Calculated properties

Q: What does r2SCAN + spin-orbit coupling give for valence-band holes in antiperovskite BiCa₃N (space group No. 221) (remark: The undoped crystal's own electrons and holes change the coefficient by 10 μV/K or more up to 10¹⁸ per cm³ at 600 K and up to 10¹⁹ at 900 K, and the second set's often at heavier doping and lower temperature too. Those values hang on the gap, and on giving electrons and holes the same relaxation time. r2SCAN usually makes a gap too narrow. HSE06 gives these bands a gap of 0.63 eV)?
A: The S (600 K, doping 1e+18 cm⁻³) is 335 μV/K, the S (600 K, doping 1e+19 cm⁻³) is 216 μV/K and the S (600 K, doping 1e+20 cm⁻³) is 82 μV/K.

Task: estimate the HSE06 + spin-orbit coupling result for CB electrons in triclinic RbC₂N₇O₆ (space group No. 2) (remark: The electrons are so heavy that they may hop rather than move in bands, which the calculation assumes).
Answer: S (600 K, doping 1e+18 cm⁻³) -764 μV/K, S (600 K, doping 1e+19 cm⁻³) -566 μV/K, S (600 K, doping 1e+20 cm⁻³) -367 μV/K and S (600 K, doping 1e+21 cm⁻³) -168 μV/K

Task: estimate the HSE06 + spin-orbit coupling result for valence-band holes in monoclinic Li₂P₂S₆ (space group No. 12).
Answer: S (600 K, doping 1e+18 cm⁻³) 698 μV/K, S (600 K, doping 1e+19 cm⁻³) 500 μV/K, S (600 K, doping 1e+20 cm⁻³) 309 μV/K and S (600 K, doping 1e+21 cm⁻³) 144 μV/K

Q: What does HSE06 + spin-orbit coupling give for valence-band holes in hexagonal In₂BP₃O₁₂ (space group No. 176) (remark: The holes are so heavy that they may hop rather than move in bands, which the calculation assumes)?
A: The S (600 K, doping 1e+18 cm⁻³) is 831 μV/K, the S (600 K, doping 1e+19 cm⁻³) is 633 μV/K, the S (600 K, doping 1e+20 cm⁻³) is 435 μV/K and the S (600 K, doping 1e+21 cm⁻³) is 238 μV/K.

Q: What does HSE06 + spin-orbit coupling give for valence-band holes in orthorhombic ZnMg₃O₄ (space group No. 65)?
A: The S (600 K, doping 1e+18 cm⁻³) is 914 μV/K, the S (600 K, doping 1e+19 cm⁻³) is 716 μV/K, the S (600 K, doping 1e+20 cm⁻³) is 518 μV/K and the S (600 K, doping 1e+21 cm⁻³) is 318 μV/K.

Task: estimate the r2SCAN + spin-orbit coupling result for electrons in AgAlGeO4 (space group I-4).
Answer: S (600 K, doping 1e+18 cm⁻³) -468 μV/K, S (600 K, doping 1e+19 cm⁻³) -273 μV/K and S (600 K, doping 1e+20 cm⁻³) -106 μV/K

Q: What does HSE06 + spin-orbit coupling give for CB electrons in rhombohedral calcium zirconate (space group No. 161)?
A: The S (600 K, doping 1e+18 cm⁻³) is -747 μV/K, the S (600 K, doping 1e+19 cm⁻³) is -549 μV/K, the S (600 K, doping 1e+20 cm⁻³) is -353 μV/K and the S (600 K, doping 1e+21 cm⁻³) is -177 μV/K.

Q: What does HSE06 + spin-orbit coupling give for valence-band holes in monoclinic VTiAgO₅ (space group No. 15) (remark: The holes are so heavy that they may hop rather than move in bands, which the calculation assumes)?
A: The S (600 K, doping 1e+18 cm⁻³) is 795 μV/K, the S (600 K, doping 1e+19 cm⁻³) is 596 μV/K, the S (600 K, doping 1e+20 cm⁻³) is 398 μV/K and the S (600 K, doping 1e+21 cm⁻³) is 195 μV/K.

Q: What does r2SCAN + spin-orbit coupling give for valence-band holes in monoclinic NaGeTaO₅ (space group No. 15) (remark: The holes are so heavy that they may hop rather than move in bands, which the calculation assumes)?
A: The S (600 K, doping 1e+18 cm⁻³) is 823 μV/K, the S (600 K, doping 1e+19 cm⁻³) is 625 μV/K, the S (600 K, doping 1e+20 cm⁻³) is 426 μV/K and the S (600 K, doping 1e+21 cm⁻³) is 230 μV/K.

Q: What does r2SCAN + spin-orbit coupling give for CB electrons in cubic ZnMg₃S₄ (space group No. 215)?
A: The S (600 K, doping 1e+18 cm⁻³) is -414 μV/K, the S (600 K, doping 1e+19 cm⁻³) is -224 μV/K and the S (600 K, doping 1e+20 cm⁻³) is -78 μV/K.

Q: What does HSE06 + spin-orbit coupling give for valence-band holes in orthorhombic silver sulfide (space group No. 63)?
A: The S (600 K, doping 1e+18 cm⁻³) is 716 μV/K, the S (600 K, doping 1e+19 cm⁻³) is 518 μV/K, the S (600 K, doping 1e+20 cm⁻³) is 322 μV/K and the S (600 K, doping 1e+21 cm⁻³) is 145 μV/K.

Task: estimate the HSE06 + spin-orbit coupling result for holes in AgTiO(AsO4) (space group C2/c) (remark: The holes are so heavy that they may hop rather than move in bands, which the calculation assumes).
Answer: S (600 K, doping 1e+18 cm⁻³) 792 μV/K, S (600 K, doping 1e+19 cm⁻³) 594 μV/K, S (600 K, doping 1e+20 cm⁻³) 395 μV/K and S (600 K, doping 1e+21 cm⁻³) 194 μV/K

Task: estimate the r2SCAN + spin-orbit coupling result for CB electrons in monoclinic sodium hexafluoroscandate (remark: The electrons are so heavy that they may hop rather than move in bands, which the calculation assumes).
Answer: S (600 K, doping 1e+18 cm⁻³) -972 μV/K, S (600 K, doping 1e+19 cm⁻³) -776 μV/K, S (600 K, doping 1e+20 cm⁻³) -578 μV/K and S (600 K, doping 1e+21 cm⁻³) -381 μV/K

Q: What does r2SCAN + spin-orbit coupling give for valence-band holes in triclinic PdSe₆Br₂ (space group No. 2) (remark: The undoped crystal's own electrons and holes change the coefficient by 10 μV/K or more up to 10¹⁹ per cm³ at 900 K, and the second set's often at heavier doping and lower temperature too. Those values hang on the gap, and on giving electrons and holes the same relaxation time. r2SCAN usually makes a gap too narrow. HSE06 gives these bands a gap of 1.60 eV)?
A: The S (600 K, doping 1e+18 cm⁻³) is 639 μV/K, the S (600 K, doping 1e+19 cm⁻³) is 444 μV/K, the S (600 K, doping 1e+20 cm⁻³) is 253 μV/K and the S (600 K, doping 1e+21 cm⁻³) is 102 μV/K.

Task: estimate the r2SCAN + spin-orbit coupling result for valence-band holes in orthorhombic NbCuK₂Se₄ (space group No. 70).
Answer: S (600 K, doping 1e+18 cm⁻³) 739 μV/K, S (600 K, doping 1e+19 cm⁻³) 540 μV/K, S (600 K, doping 1e+20 cm⁻³) 343 μV/K and S (600 K, doping 1e+21 cm⁻³) 157 μV/K

Task: estimate the HSE06 + spin-orbit coupling result for CB electrons in cubic cesium dodecaborate (space group No. 202).
Answer: S (600 K, doping 1e+18 cm⁻³) -512 μV/K, S (600 K, doping 1e+19 cm⁻³) -316 μV/K and S (600 K, doping 1e+20 cm⁻³) -138 μV/K

Q: What does HSE06 + spin-orbit coupling give for CB electrons in tetragonal TiGaSbO₆ (space group No. 102)?
A: The S (600 K, doping 1e+18 cm⁻³) is -609 μV/K, the S (600 K, doping 1e+19 cm⁻³) is -411 μV/K, the S (600 K, doping 1e+20 cm⁻³) is -222 μV/K and the S (600 K, doping 1e+21 cm⁻³) is -90 μV/K.

Task: estimate the HSE06 + spin-orbit coupling result for electrons in Cd2Zn2TeSe3 (space group C2).
Answer: S (600 K, doping 1e+18 cm⁻³) -316 μV/K, S (600 K, doping 1e+19 cm⁻³) -140 μV/K and S (600 K, doping 1e+20 cm⁻³) -43 μV/K

Task: estimate the r2SCAN + spin-orbit coupling result for valence-band holes in rhombohedral SrBaO₂ (space group No. 166).
Answer: S (600 K, doping 1e+18 cm⁻³) 885 μV/K, S (600 K, doping 1e+19 cm⁻³) 687 μV/K, S (600 K, doping 1e+20 cm⁻³) 490 μV/K and S (600 K, doping 1e+21 cm⁻³) 298 μV/K

Q: What does HSE06 + spin-orbit coupling give for CB electrons in monoclinic Ba₂CaB₂O₆ (space group No. 12)?
A: The S (600 K, doping 1e+18 cm⁻³) is -556 μV/K, the S (600 K, doping 1e+19 cm⁻³) is -359 μV/K, the S (600 K, doping 1e+20 cm⁻³) is -174 μV/K and the S (600 K, doping 1e+21 cm⁻³) is -52 μV/K.

Task: estimate the HSE06 + spin-orbit coupling result for CB electrons in trigonal PdMgF₆ (space group No. 163).
Answer: S (600 K, doping 1e+18 cm⁻³) -828 μV/K, S (600 K, doping 1e+19 cm⁻³) -630 μV/K, S (600 K, doping 1e+20 cm⁻³) -432 μV/K and S (600 K, doping 1e+21 cm⁻³) -236 μV/K

Task: estimate the r2SCAN + spin-orbit coupling result for holes in RuSbP (space group Pmn21) (remark: The undoped crystal's own electrons and holes change the coefficient by 10 μV/K or more up to 10¹⁸ per cm³ at 300 K, up to 10²⁰ at 600 K and up to 10²⁰ at 900 K, and the second set's often at heavier doping and lower temperature too. Those values hang on the gap, and on giving electrons and holes the same relaxation time. r2SCAN usually makes a gap too narrow. HSE06 gives these bands a gap of 0.61 eV).
Answer: S (600 K, doping 1e+18 cm⁻³) 6 μV/K, S (600 K, doping 1e+19 cm⁻³) 122 μV/K, S (600 K, doping 1e+20 cm⁻³) 241 μV/K and S (600 K, doping 1e+21 cm⁻³) 124 μV/K

Q: What does HSE06 + spin-orbit coupling give for CB electrons in rhombohedral Cr₂ZnBaO₈ (space group No. 148) (remark: The electrons are so heavy that they may hop rather than move in bands, which the calculation assumes)?
A: The S (600 K, doping 1e+18 cm⁻³) is -807 μV/K, the S (600 K, doping 1e+19 cm⁻³) is -609 μV/K, the S (600 K, doping 1e+20 cm⁻³) is -410 μV/K and the S (600 K, doping 1e+21 cm⁻³) is -212 μV/K.

Task: estimate the HSE06 result for CB electrons in rhombohedral HoRbSe₂ (space group No. 166).
Answer: S (600 K, doping 1e+18 cm⁻³) -615 μV/K, S (600 K, doping 1e+19 cm⁻³) -417 μV/K, S (600 K, doping 1e+20 cm⁻³) -226 μV/K and S (600 K, doping 1e+21 cm⁻³) -77 μV/K

Q: What does r2SCAN + spin-orbit coupling give for holes in normal spinel Mg2TiO4 (space group Fd-3m)?
A: The S (600 K, doping 1e+18 cm⁻³) is 889 μV/K, the S (600 K, doping 1e+19 cm⁻³) is 690 μV/K, the S (600 K, doping 1e+20 cm⁻³) is 492 μV/K and the S (600 K, doping 1e+21 cm⁻³) is 295 μV/K.

Q: What does r2SCAN + spin-orbit coupling give for CB electrons in monoclinic ScAuSrSe₃ (space group No. 11) (remark: The undoped crystal's own electrons and holes change the coefficient by 10 μV/K or more up to 10¹⁹ per cm³ at 300 K, up to 10²⁰ at 600 K and up to 10²⁰ at 900 K, and the second set's often at heavier doping and lower temperature too. Those values hang on the gap, and on giving electrons and holes the same relaxation time. r2SCAN usually makes a gap too narrow. HSE06 gives these bands a gap of 0.50 eV)?
A: The S (600 K, doping 1e+18 cm⁻³) is -15 μV/K, the S (600 K, doping 1e+19 cm⁻³) is -49 μV/K and the S (600 K, doping 1e+20 cm⁻³) is -125 μV/K.

Task: estimate the HSE06 + spin-orbit coupling result for CB electrons in monoclinic Au₂MgF₈ (space group No. 14).
Answer: S (600 K, doping 1e+18 cm⁻³) -766 μV/K, S (600 K, doping 1e+19 cm⁻³) -568 μV/K, S (600 K, doping 1e+20 cm⁻³) -370 μV/K and S (600 K, doping 1e+21 cm⁻³) -171 μV/K

Q: What does r2SCAN + spin-orbit coupling give for valence-band holes in cubic lanthanum stannate (space group No. 227)?
A: The S (600 K, doping 1e+18 cm⁻³) is 765 μV/K, the S (600 K, doping 1e+19 cm⁻³) is 567 μV/K, the S (600 K, doping 1e+20 cm⁻³) is 369 μV/K and the S (600 K, doping 1e+21 cm⁻³) is 177 μV/K.

Task: estimate the HSE06 + spin-orbit coupling result for valence-band holes in orthorhombic strontium thioaluminate (space group No. 66).
Answer: S (600 K, doping 1e+18 cm⁻³) 719 μV/K, S (600 K, doping 1e+19 cm⁻³) 520 μV/K, S (600 K, doping 1e+20 cm⁻³) 323 μV/K and S (600 K, doping 1e+21 cm⁻³) 136 μV/K

Task: estimate the r2SCAN + spin-orbit coupling result for valence-band holes in triclinic SrZn(OH)₄·H₂O (space group No. 2) (remark: The holes are so heavy that they may hop rather than move in bands, which the calculation assumes).
Answer: S (600 K, doping 1e+18 cm⁻³) 830 μV/K, S (600 K, doping 1e+19 cm⁻³) 632 μV/K, S (600 K, doping 1e+20 cm⁻³) 433 μV/K and S (600 K, doping 1e+21 cm⁻³) 235 μV/K

Q: What does r2SCAN + spin-orbit coupling give for valence-band holes in monoclinic TiGa₂O₅ (space group No. 4)?
A: The S (600 K, doping 1e+18 cm⁻³) is 726 μV/K, the S (600 K, doping 1e+19 cm⁻³) is 528 μV/K, the S (600 K, doping 1e+20 cm⁻³) is 333 μV/K and the S (600 K, doping 1e+21 cm⁻³) is 162 μV/K.

Q: What does r2SCAN + spin-orbit coupling give for CB electrons in monoclinic ScAgSrS₃ (space group No. 11) (remark: The undoped crystal's own electrons and holes change the coefficient by 10 μV/K or more up to 10¹⁸ per cm³ at 900 K, and the second set's often at heavier doping and lower temperature too. Those values hang on the gap, and on giving electrons and holes the same relaxation time. r2SCAN usually makes a gap too narrow. HSE06 gives these bands a gap of 1.61 eV)?
A: The S (600 K, doping 1e+18 cm⁻³) is -542 μV/K, the S (600 K, doping 1e+19 cm⁻³) is -346 μV/K, the S (600 K, doping 1e+20 cm⁻³) is -162 μV/K and the S (600 K, doping 1e+21 cm⁻³) is -39 μV/K.